{"formula": "V10K5O27F", "sg": "Pm, monoclinic", "xc": "HSE06, on the structure from r2SCAN, of the electrons alone, at long wavelengths", "Δn (HSE06)": 0.411, "HSE06 refractive index": 1.889}
{"formula": "AmI4", "sg": "P-1, triclinic", "xc": "r2SCAN+rVV10", "modulus of the Am atomic spin moment with SO coupling [Bohr magnetons]": 5.90, "spin contribution to the total magnetic moment with SOC [μB per formula unit]": 5.89}
{"formula": "Ti5CrN6", "sg": "C2/m, monoclinic", "xc": "r2SCAN meta-GGA", "elastic stiffness constant C46 [GPa]": 33.0}
{"formula": "CoFeZr", "sg": "Imma, orthorhombic", "xc": "DFT (PBEsol)", "remark": "doubtful: it relaxed to a cell whose proportions differ from the given one's by over 8%", "density of electronic states g(E) within roughly 0.2 eV on either side of the Fermi level [states/eV per atom]": 1.202, "spin polarization around the Fermi energy [%]": -28.18, "largest on-site spin moment [Bohr magnetons]": 1.608}
{"formula": "NbAgRb2S4", "sg": "Fddd, orthorhombic", "case": "at a temperature of 300 K", "xc": "r2SCAN+rVV10", "phonon thermal conductivity in the a direction inside one 100 nm grain [W m⁻¹ K⁻¹]": 0.61, "grain-interior phonon thermal conductivity parallel to b at 100 nm grain size [W m⁻¹ K⁻¹]": 0.31, "intragranular κ_lat along the c axis (grain size 100 nm) [W m⁻¹ K⁻¹]": 0.31}
{"formula": "SnAl4Ru5", "sg": "P4/mmm, tetragonal", "xc": "r2SCAN meta-GGA", "reflectance at a wavelength of 450 nm [%]": 44, "reflectance at a wavelength of 550 nm [%]": 34, "reflectance at a wavelength of 633 nm [%]": 27, "reflectance at a wavelength of 650 nm [%]": 28}
{"formula": "ScAgSSe", "sg": "Cm", "case": "-2% biaxial strain in the (010) plane", "xc": "optPBE-vdW", "E_strain [meV atom⁻¹]": 6.020, "direction-averaged in-plane stress σ_ip (positive for tension) [GPa]": -2.227}
{"formula": "BeNa4P2", "sg": "R-3m, rhombohedral", "xc": "HSE06 hybrid DFT", "calculated E_gap [eV]": 1.67}
{"formula": "ordered Ba0.5Sr1.5Cu", "sg": "C2/m, monoclinic", "xc": "r2SCAN+rVV10", "shortest Cu–Cu bond length [Å]": 2.46, "Sr–Cu nearest-neighbor distance [Å]": 3.08, "Ba–Cu nearest-neighbor distance [Å]": 3.19}
{"formula": "VFe3SeS3", "sg": "Cc, monoclinic", "xc": "r2SCAN+D4", "modulus of rigidity (G) [GPa]": 43, "Young's modulus [GPa]": 111}
{"formula": "BaTm2Se4", "sg": "Pnma", "xc": "HSE06 hybrid DFT", "remark": "4f levels left out", "calculated E_gap [eV]": 2.10}
{"formula": "amorphous Al75Te25 oxide", "xc": "r2SCAN+rVV10", "remark": "a learned potential made the glass; this method failed its lab check; its conductivities tend to be low", "Allen-Feldman thermal conductivity at 100 K [W m⁻¹ K⁻¹]": 0.399, "Allen-Feldman thermal conductivity at 150 K [W m⁻¹ K⁻¹]": 0.603, "Allen-Feldman thermal conductivity at 200 K [W m⁻¹ K⁻¹]": 0.759, "Allen-Feldman thermal conductivity at 250 K [W m⁻¹ K⁻¹]": 0.875, "Allen-Feldman thermal conductivity at 400 K [W m⁻¹ K⁻¹]": 1.07, "Allen-Feldman thermal conductivity at 500 K [W m⁻¹ K⁻¹]": 1.13}
{"formula": "SrCuSi", "sg": "P63/mmc", "xc": "DFT (PBEsol)", "density of electronic states g(E) within roughly 0.2 eV on either side of the Fermi level [states/eV per atom]": 0.699}
{"formula": "InSbTe3", "sg": "P21/m, monoclinic", "case": "electrons", "xc": "r2SCAN+SOC", "remark": "The undoped crystal's own electrons and holes change the coefficient by 10 μV/K or more up to 10²⁰ per cm³ at 300 K, up to 10²⁰ at 600 K and up to 10²⁰ at 900 K, and the second set's often at heavier doping and lower temperature too. Those values hang on the overlap, and on giving electrons and holes the same relaxation time. r2SCAN can close a real gap. HSE06 gives these bands no gap", "absolute Seebeck coefficient S(T = 600 K) at doping level N = 1e+18 cm⁻³ [uV/K]": -29, "absolute Seebeck coefficient S(T = 600 K) at doping level N = 1e+19 cm⁻³ [uV/K]": -33, "absolute Seebeck coefficient S(T = 600 K) at doping level N = 1e+20 cm⁻³ [uV/K]": -66, "absolute Seebeck coefficient S(T = 600 K) at doping level N = 1e+21 cm⁻³ [uV/K]": -56}
{"formula": "Ga5In2P7", "sg": "R3m, rhombohedral", "xc": "DFT (PBEsol)", "m_e* [m0]": 0.10}
{"formula": "Mg2SrSb2", "sg": "P-3m1, trigonal", "xc": "DFT (PBEsol)", "average lattice thermal conductivity at 300 K [W m⁻¹ K⁻¹]": 6.680, "basal-plane (⊥ c) lattice thermal conductivity at T = 300 K [W m⁻¹ K⁻¹]": 6.730, "κ_L along the c axis at 300 K [W m⁻¹ K⁻¹]": 6.581, "average lattice thermal conductivity of the isotopically pure crystal at 300 K [W m⁻¹ K⁻¹]": 6.787}
{"formula": "Lu5Se2S5", "sg": "C2/m", "xc": "r2SCAN meta-GGA", "cell volume per atom [Å3/atom]": 22.2}
{"formula": "RuAsTe(001) surface", "sg": "P21/c, monoclinic", "case": "terminated by Te over As, from the bulk band edges", "xc": "HSE06 hybrid DFT", "valence band maximum below the vacuum level [eV]": 5.39}
{"formula": "C40 CrSi2", "sg": "P6222, hexagonal", "xc": "r2SCAN meta-GGA", "specific heat (300 K) [J g⁻¹ K⁻¹]": 0.565}
{"formula": "KIO4", "sg": "I41/a, tetragonal", "xc": "r2SCAN meta-GGA", "elastic stiffness constant C11 [GPa]": 42.4, "elastic stiffness constant C12 [GPa]": 20.5, "elastic stiffness constant C13 [GPa]": 16.7, "elastic stiffness constant C33 [GPa]": 41.8, "elastic stiffness constant C44 [GPa]": 15.9, "elastic stiffness constant C66 [GPa]": 18.3}
{"formula": "MgSe2", "sg": "Pnnm, orthorhombic", "case": "at a temperature of 300 K", "xc": "r2SCAN meta-GGA", "phonon thermal conductivity in the a direction inside one 100 nm grain [W m⁻¹ K⁻¹]": 4.2, "grain-interior phonon thermal conductivity parallel to b at 100 nm grain size [W m⁻¹ K⁻¹]": 3.7, "intragranular κ_lat along the c axis (grain size 100 nm) [W m⁻¹ K⁻¹]": 6.3}
{"formula": "Ca2Sr5", "sg": "C2/m, monoclinic", "xc": "r2SCAN meta-GGA", "PDOS(E_F) of strontium 4d orbitals per eV per atom of Sr": 0.73, "PDOS(E_F) of calcium 3d orbitals per eV per atom of Ca": 0.45}
{"formula": "Cu2NiO3", "sg": "Pmmn", "case": "at 300 K", "xc": "r2SCAN+U", "cubic anharmonicity of the forces at classical thermal amplitudes as a percentage of the harmonic term": 20, "percentage share of four-phonon interactions in the scattering of heat-conducting phonons": 6, "percentage of κ_lat carried by phonon coherences": 2}
{"formula": "Cu3PSe2S2", "sg": "Pmn21, orthorhombic", "case": "N-on-Se substitution, lattice site 2a (0 0.14 0.61), growth environment most favourable for its incorporation", "xc": "r2SCAN with HSE06 band edges", "formation energy at the VBM for charge state 0 [eV]": 2.13, "formation energy at the VBM for charge state -1 [eV]": 2.19}
{"formula": "Zn3Al", "sg": "C2/m", "xc": "r2SCAN meta-GGA", "interband part of Im ε(ω) at a photon energy of 0.5 eV": 132, "interband part of Im ε(ω) at a photon energy of 0.75 eV": 76, "interband part of Im ε(ω) at a photon energy of 1 eV": 42, "interband part of Im ε(ω) at a photon energy of 1.25 eV": 20, "interband part of Im ε(ω) at a photon energy of 1.5 eV": 12, "interband part of Im ε(ω) at a photon energy of 2 eV": 7.7}
{"formula": "MgZrNi2Bi2", "sg": "I-42d", "case": "(110) surface, 6.6 Å film", "xc": "DFT (PBEsol)", "surface formation energy [J/m^2]": 1.29}
{"formula": "SbPO4", "sg": "P21/m, monoclinic", "xc": "r2SCAN and r2SCAN+rVV10", "static ε_r": 16.3}
{"formula": "TaS", "sg": "I41md, tetragonal", "xc": "DFT (PBEsol)", "cell volume per atom [Å3/atom]": 15.0}
{"formula": "Hf4Bi4Ba3K5O24", "sg": "P-43m, cubic", "case": "neutral O vacancy", "xc": "r2SCAN meta-GGA", "change in net magnetic moment per vacancy [Bohr magnetons]": 0.00}
{"formula": "Zn7BeS5Se3", "sg": "P3m1, trigonal", "xc": "r2SCAN meta-GGA", "hole conductivity effective mass (directional harmonic mean) [m0]": 0.446}
{"formula": "Ir2CoNiAl4", "sg": "P4/mmm", "xc": "WC", "density of electronic states g(E) within roughly 0.2 eV on either side of the Fermi level [states/eV per atom]": 0.391}
{"formula": "SnIn2Pt2IrY3", "sg": "Amm2, orthorhombic", "xc": "r2SCAN meta-GGA", "interband part of Im ε(ω) at a photon energy of 0.5 eV": 43, "interband part of Im ε(ω) at a photon energy of 0.75 eV": 29, "interband part of Im ε(ω) at a photon energy of 1 eV": 23, "interband part of Im ε(ω) at a photon energy of 1.25 eV": 17, "interband part of Im ε(ω) at a photon energy of 1.5 eV": 13, "interband part of Im ε(ω) at a photon energy of 2 eV": 17}